Crystal & Symmetry & Theory & Result \\
\hline
hexagonal Al3Au2Hf3Ir & P-62m & r²SCAN & volume of the unit cell 159.0 Å³; number of formula units Z 1 \\
tetragonal CuPd5Ti2 & I4/mmm & CHGNet 0.3.0 (machine-learned potential) & unit cell volume (Z = 2) 237.8 Å³ \\